r2SCAN+rVV10 and r2SCAN predicts that the silver gallium tin telluride AgGaSnTe$_4$ (I$\bar{4}$, tetragonal) has an elastic stiffness C11 of 42.3 GPa, an elastic stiffness C12 of 19.0 GPa, an elastic stiffness C13 of 27.1 GPa, an elastic stiffness C33 of 46.5 GPa, an elastic stiffness C44 of 23.2 GPa and an elastic stiffness C66 of 18.6 GPa. r2SCAN+rVV10 gives Rb$_3$BAs$_2$ (C2/c, monoclinic) an elastic stiffness C44 of 9.8 GPa, an elastic stiffness C55 of 11.2 GPa, an elastic stiffness C66 of 7.0 GPa, an elastic stiffness C15 of -6.3 GPa, an elastic stiffness C25 of 1.5 GPa and an elastic stiffness C35 of 1.1 GPa. r2SCAN+rVV10 gives C$_{30}$H$_{26}$Cu$_3$N$_4$O$_{10}$ (P$\bar{1}$, triclinic) an elastic stiffness C11 of 33.1 GPa, an elastic stiffness C12 of 9.4 GPa, an elastic stiffness C13 of 10.7 GPa, an elastic stiffness C22 of 14.7 GPa, an elastic stiffness C23 of 7.0 GPa and an elastic stiffness C33 of 13.3 GPa. r2SCAN meta-GGA predicts that the strontium manganese hafnium sulfide Sr$_2$MnHfS$_5$ (Cmc2$_1$, orthorhombic) has an elastic stiffness C44 of 27.1 GPa, an elastic stiffness C55 of 29.0 GPa and an elastic stiffness C66 of 31.1 GPa. r2SCAN meta-GGA predicts that IrBiAs (P21/c) has an elastic stiffness C46 of -24.1 GPa. r2SCAN meta-GGA gives Fe3GaAl2 (Pmmm) an elastic stiffness C11 of 281 GPa, an elastic stiffness C12 of 95.1 GPa, an elastic stiffness C13 of 54.9 GPa, an elastic stiffness C22 of 188 GPa, an elastic stiffness C23 of 95.7 GPa and an elastic stiffness C33 of 281 GPa. r2SCAN meta-GGA gives BaNiSn2 (Cmcm) an elastic stiffness C11 of 82.8 GPa, an elastic stiffness C12 of 40.1 GPa, an elastic stiffness C13 of 30.9 GPa, an elastic stiffness C22 of 94.6 GPa, an elastic stiffness C23 of 51.1 GPa and an elastic stiffness C33 of 112 GPa. r2SCAN+rVV10 gives C10H20N2O6 (P21/c) an elastic stiffness C46 of -6.3 GPa. r2SCAN meta-GGA gives the iron nickel germanide Fe$_4$NiGe$_2$ (R$\bar{3}$m, rhombohedral) an elastic stiffness C11 of 276 GPa, an elastic stiffness C12 of 136 GPa, an elastic stiffness C13 of 91.1 GPa, an elastic stiffness C33 of 211 GPa, an elastic stiffness C44 of 50.5 GPa and an elastic stiffness C14 of 17.0 GPa. r2SCAN+U predicts that CaFe$_2$(SeO$_3$)$_4$ (P1, triclinic) has an elastic stiffness C11 of 128 GPa, an elastic stiffness C12 of 37.5 GPa, an elastic stiffness C13 of 45.9 GPa, an elastic stiffness C22 of 81.9 GPa, an elastic stiffness C23 of 37.3 GPa and an elastic stiffness C33 of 102 GPa. r2SCAN+rVV10 predicts that C$_{15}$H$_{22}$O$_3$ (P1, triclinic) has an elastic stiffness C24 of -1.6 GPa, an elastic stiffness C25 of 1.6 GPa, an elastic stiffness C26 of -2.7 GPa, an elastic stiffness C34 of -1.4 GPa, an elastic stiffness C35 of -3.5 GPa and an elastic stiffness C36 of 2.5 GPa. r2SCAN+rVV10 gives Rb2GeSe3 (C2/m) (remark: elastically unstable) an elastic stiffness C46 of -2.4 GPa. r2SCAN+rVV10 predicts that rubidium tetrabromoaurate (RbAuBr$_4$) (P2$_1$/c, monoclinic) has an elastic stiffness C11 of 24.1 GPa, an elastic stiffness C12 of 11.4 GPa, an elastic stiffness C13 of 11.2 GPa, an elastic stiffness C22 of 19.5 GPa, an elastic stiffness C23 of 10.5 GPa and an elastic stiffness C33 of 20.5 GPa. r2SCAN meta-GGA predicts that the barium bismuth oxide Ba$_5$Bi$_2$O$_{10}$ (Cc, monoclinic) has an elastic stiffness C11 of 80.2 GPa, an elastic stiffness C12 of 32.8 GPa, an elastic stiffness C13 of 38.8 GPa, an elastic stiffness C22 of 86.6 GPa, an elastic stiffness C23 of 40.4 GPa and an elastic stiffness C33 of 161 GPa. r2SCAN meta-GGA gives the Sc-Mo-Al compound ScMoAl$_2$ (Immm, orthorhombic) an elastic stiffness C11 of 180 GPa, an elastic stiffness C12 of 108 GPa, an elastic stiffness C13 of 111 GPa, an elastic stiffness C22 of 218 GPa, an elastic stiffness C23 of 68.0 GPa and an elastic stiffness C33 of 191 GPa. r2SCAN meta-GGA gives Rb$_3$NpO$_4$(OH)$_2$·3H$_2$O (C2/c, monoclinic) an elastic stiffness C46 of 1.6 GPa. r2SCAN meta-GGA gives high-pressure clinoenstatite (magnesium metasilicate) (C2/c, monoclinic) an elastic stiffness C11 of 247 GPa, an elastic stiffness C12 of 65.4 GPa, an elastic stiffness C13 of 56.2 GPa, an elastic stiffness C22 of 203 GPa, an elastic stiffness C23 of 88.1 GPa and an elastic stiffness C33 of 309 GPa. r2SCAN+rVV10 predicts that the thallium tin sulfide Tl$_4$SnS$_4$ (P2$_1$/c, monoclinic) has an elastic stiffness C11 of 37.8 GPa, an elastic stiffness C12 of 19.6 GPa, an elastic stiffness C13 of 20.8 GPa, an elastic stiffness C22 of 40.9 GPa, an elastic stiffness C23 of 18.1 GPa and an elastic stiffness C33 of 37.5 GPa. r2SCAN meta-GGA predicts that ZnIrAsO$_6$ (P$\bar{3}$1c, trigonal) has an elastic stiffness C11 of 344 GPa, an elastic stiffness C12 of 171 GPa, an elastic stiffness C13 of 87.0 GPa, an elastic stiffness C33 of 181 GPa, an elastic stiffness C44 of 48.8 GPa and an elastic stiffness C15 of -10.3 GPa. r2SCAN meta-GGA gives the gadolinium rhenium oxide Gd$_2$ReO$_5$ (P4/n, tetragonal) an elastic stiffness C11 of 265 GPa, an elastic stiffness C12 of 126 GPa, an elastic stiffness C13 of 87.7 GPa, an elastic stiffness C33 of 197 GPa, an elastic stiffness C44 of 66.6 GPa and an elastic stiffness C66 of 62.8 GPa. r2SCAN meta-GGA gives La3Ni2PdSn3 (P-62m) an elastic stiffness C11 of 130 GPa, an elastic stiffness C12 of 42.7 GPa, an elastic stiffness C13 of 73.0 GPa, an elastic stiffness C33 of 136 GPa and an elastic stiffness C44 of 50.7 GPa. r2SCAN+rVV10 gives C$_{10}$H$_{11}$BrClNO$_3$ (P2$_1$, monoclinic) an elastic stiffness C11 of 15.7 GPa, an elastic stiffness C12 of 10.7 GPa, an elastic stiffness C13 of 12.7 GPa, an elastic stiffness C22 of 39.1 GPa, an elastic stiffness C23 of 9.8 GPa and an elastic stiffness C33 of 31.1 GPa. r2SCAN meta-GGA gives the Zr-Pd-Zn compound ZrPd$_3$Zn$_2$ (P4/mmm, tetragonal) an elastic stiffness C11 of 174 GPa, an elastic stiffness C12 of 140 GPa, an elastic stiffness C13 of 138 GPa, an elastic stiffness C33 of 213 GPa, an elastic stiffness C44 of 79.2 GPa and an elastic stiffness C66 of 61.6 GPa. r2SCAN+rVV10 gives C$_8$H$_{20}$Br$_2$CoO$_6$ (P$\bar{1}$, triclinic) an elastic stiffness C44 of 7.9 GPa, an elastic stiffness C55 of 9.1 GPa, an elastic stiffness C66 of 15.2 GPa, an elastic stiffness C14 of -1.5 GPa, an elastic stiffness C15 of 1.7 GPa and an elastic stiffness C16 of 9.4 GPa.